{"formula": "Ac2 O3 Te2 V2", "sg": "I4/mmm", "case": "double counting: following, kelvin: 600", "xc": "PBEsol+DMFT at 600 K, paramagnetic", "DMFT band gap in the paramagnetic phase [eV]": 1.0, "largest persistent on-site moment along one axis in the paramagnetic DMFT solution [μ_B]": 2.9, "largest DMFT instantaneous on-site magnetic moment (z component) [μ_B]": 3.01}